First-principles data

* Pb3Sn3S2Se4 [P-3m1]: PBE0 volume per atom 27.2 Å³/atom
* Be2CuGaSe4 [I-42m]: DFT (r2SCAN) volume per atom 19.4 Å³/atom
* Ti2RhIrAs2 (titanium rhodium iridium arsenide) [Pm], As-site C (C_As), Wyck. 1b, frac. coords. 0.12 0.5 0.88: r²SCAN with HSE06 band edges (remark: further charges may be stable) ZPL position for electron capture by a center of charge 0 1.41 eV, Franck–Condon relaxation energy on electron trapping by the 0 charge state 0.41 eV, mean energy of the phonons coupled to electron capture by a center of charge 0 23 meV, lower bound on the HR factor for electron capture at charge 0 18.3, classical ΔEb for nonradiative electron capture at charge 0 0.60 eV, vertical emission energy for radiative electron capture by the 0 state 1.00 eV
* MgPtPd4 [Cmmm], (010) surface, 11.6 Å film: DFT (PBEsol) work function φ 5.10 eV
* PuI2Br6 [C2/c]: r²SCAN+rVV10 mean Bader effective charge QB of Pu 2.04 e, mean Bader effective charge QB of I 0.25 e, mean Bader effective charge QB of Br -0.42 e
* PdSeS [P2_12_12_1]: r²SCAN+rVV10 and r²SCAN maximum longitudinal piezoelectric stress coefficient 0.01 C m⁻², max. longitudinal piezo coefficient d 0.4 pC/N, maximum shear piezoelectric coefficient d 1.0 pC/N, magnitude of dh 0.0 pC/N, maximum longitudinal piezoelectric voltage coefficient 3.1 mV m/N, maximum k_t² 0.0 %
* Cs3Np3SnSe8 (cesium neptunium tin selenide) [R-3m]: r²SCAN+rVV10 Np-6d N(EF) per eV per Np atom 0.14, Np-5f N(EF) per eV per Np atom 0.58, Sn-5s N(EF) per eV per Sn atom 0.58, Sn-5p N(EF) per eV per Sn atom 0.021, Se-4p N(EF) per eV per Se atom 0.22
* 10H-SiC [P3m1], C-site B (B_C), site 1a: 0 0 0.48: r²SCAN with HSE06 band edges emission FWHM at 300 K for electron capture in charge state 0 0.44 eV
* alpha-SnSe: rev-vdW-DF2 second-order elastic constant C33 37.9 GPa, second-order elastic constant C44 36.8 GPa, second-order elastic constant C66 14.4 GPa
* Sc6Ru5Si [Cmmm], (100) surface, ending in Sc6Ru5Si over Sc6Ru5Si: DFT (r2SCAN) mean of the two principal surface stresses (tension positive) 2.4 N/m
* CuSb (copper antimonide) [Cmcm]: DFT (r2SCAN) 3d orbital population per Cu atom (occupied states) 9.7, mean energy of the filled copper 3d states measured from the Fermi level -3.30 eV, 5s orbital population per Sb atom (occupied states) 1.8, mean energy of the filled antimony 5s states measured from the Fermi level -9.31 eV, 5p orbital population per Sb atom (occupied states) 3.5, mean energy of the filled antimony 5p states measured from the Fermi level -3.38 eV
* BaS3 (barium sulfide) [Aea2], (100) facet, slab thickness = 3.4 Å: hybrid DFT (HSE06) mean nearest-neighbour distance 2.334 Å, z_max − z_min of the slab's atomic positions 1.524 Å, smallest interatomic separation 2.079 Å
* Ti4CAs2N [P-3m1]: DFT (r2SCAN) Ti-3d N(EF) per eV per Ti atom 0.79, C-2p N(EF) per eV per C atom 0.073, As-4s N(EF) per eV per As atom 0.011, As-4p N(EF) per eV per As atom 0.29, N-2p N(EF) per eV per N atom 0.053
* LuScO2 (lutetium scandium oxide) [R-3m]: DFT (r2SCAN) light transmittance τv of a layer of thickness 10 nm under daylight illumination 64 %, negative of the ratio of the real to the imaginary part of the permittivity at 633 nm 0.35, spectral reflectance at 633 nm 46 %, difference in reflectivity between polarization directions at a wavelength of 633 nm 43 points, imaginary part of the interband dielectric function averaged over 800–2500 nm 12.6, average 700–1350 nm optical absorption per particle volume for a small spherical nanoparticle in water 6.5 μm² per μm³
* GdMo5O8 [P21/c]: r²SCAN+U K0 114 GPa
* MoZr3CN3 [Amm2]: PET-MAD-S 1.6 (machine-learned potential) formation energy per atom -1.37 eV per atom
* TiNi intermetallic [Pnma]: DFT (r2SCAN) total magnetic moment per atom 0.00 μB per atom
* BaAuZn11 intermetallic [C2/m]: DFT (r2SCAN) EFG Vzz (Ba) 6.87 ×10²¹ V/m², ηQ(Ba) 0.59, Ba quadrupolar coupling constant CQ (absolute value) 39.2 MHz, max. NQR freq. (Ba) 20.7 MHz
* BiS2 (bismuth sulfide) [P2_1]: r²SCAN + spin-orbit coupling (remark: The undoped crystal's own electrons and holes change the coefficient by 10 μV/K or more up to 10¹⁸ per cm³ at 600 K and up to 10¹⁹ at 900 K, and the second set's often at heavier doping and lower temperature too. Those values, of which some even have their sign reversed, hang on the gap, and on giving electrons and holes the same relaxation time. r2SCAN usually makes a gap too narrow. HSE06 gives these bands a gap of 0.96 eV) S (undoped, 600 K) -159 uV/K, S (undoped, 900 K) -159 uV/K
* tetragonal InGaAs2 (001) [zincblende (100)] on tetragonal CuAlTe2 (001), fit 4: r²SCAN+rVV10 (remark: not checked against measurements) valence band offset (InGaAs2 relative to CuAlTe2) -0.50 eV, conduction band offset (InGaAs2 relative to CuAlTe2) -1.82 eV
* C17H14Cl2N2O2 [P-1]: r²SCAN+rVV10 E(VB) − E(VB−1) 0.49 eV
* low-temperature argyrodite Li6AsS5I: r²SCAN + spin-orbit coupling hole-band spin splitting 0.00 meV, CB spin splitting 0.00 meV
* Mg4CrRh5 intermetallic [P4/mmm]: DFT (r2SCAN) plasma frequency ωp 4.50 eV, √⟨v_F²⟩ 4.67 ×10⁵ m/s, bulk resistivity × electron mean free path 12.3 ×10⁻¹⁶ Ω m², lowest plasma frequency ωp 3.21 eV, plasma frequency along the direction where it is highest 5.03 eV, resistivity scaling figure of merit ρλ for the best axis 10.1 ×10⁻¹⁶ Ω m²
* C2H8MnN10 [P2_1]: r²SCAN+rVV10 DOS effective mass md* of the conduction band 2.9 m0, Nc at 300 K 1.2e+20 cm⁻³, E(next same-spin CB) − E(lowest CB) 0.01 eV, hole effective mass mp* 9.3 m0, effective hole mass for density of states calculations 10 m0, effective density of states at the valence band edge at 300 K 8.1e+20 cm⁻³
* Pb0.745Ca0.255S [Fm-3m], random alloy: hybrid DFT (HSE06) calculated VBM–CBM gap 1.68 eV
* orthorhombic HfSrO3 [Pnma], O interstitial (O_i): r²SCAN with HSE06 band edges (remark: further charges may be stable) ε(2+/+) − Ev 0.21 eV, Ec − ε(2+/+) 5.65 eV, ε(+/0) − Ev 0.81 eV, donor ionization energy (+/0) 5.04 eV, ε(0/2-) − Ev 2.74 eV, Ec − ε(0/2-) 3.12 eV
* BaLiBO3 [P2_1/c], calculated at 300 K: DFT (r2SCAN) heat-carrier mean free path (median) 17 nm, v_median of heat-carrying phonons 2.5 km/s, τ_median of heat-conducting phonons 6.1 ps
* BiAgSF2 [Cmcm]: DFT (r2SCAN) EFG Vzz (Ag) -24.5 ×10²¹ V/m², ηQ(Ag) 0.02, EFG Vzz (Bi) 38.4 ×10²¹ V/m², ηQ(Bi) 0.86, Bi quadrupolar coupling constant CQ (absolute value) 392 MHz, max. NQR freq. (Bi) 61.2 MHz
* a-(ZnO)0.71(GeO2)0.15(WO3)0.14: r²SCAN+rVV10 (remark: a learned potential made the glass; this method failed its lab check; its conductivities tend to be low) thermal conductivity at 100 K from Allen-Feldman theory 0.415 W m-1 K-1, thermal conductivity at 150 K from Allen-Feldman theory 0.522 W m-1 K-1, thermal conductivity at 200 K from Allen-Feldman theory 0.589 W m-1 K-1, thermal conductivity at 250 K from Allen-Feldman theory 0.633 W m-1 K-1, thermal conductivity at 400 K from Allen-Feldman theory 0.704 W m-1 K-1, thermal conductivity at 500 K from Allen-Feldman theory 0.725 W m-1 K-1
* Sr2F5 (strontium fluoride) [R-3m], (01-15) facet: r²SCAN+rVV10 E_surf 0.47 J m⁻²
* C5H3ClN2O2 [P1]: DSH calculated VBM–CBM gap 5.30 eV
* Al5Y3O12 garnet: DFT (r2SCAN) rms vibrational amplitude of yttrium along a single axis at T = 298 K 0.059 Å, rms vibrational amplitude of aluminum along a single axis at T = 298 K 0.057 Å, rms vibrational amplitude of oxygen along a single axis at T = 298 K 0.066 Å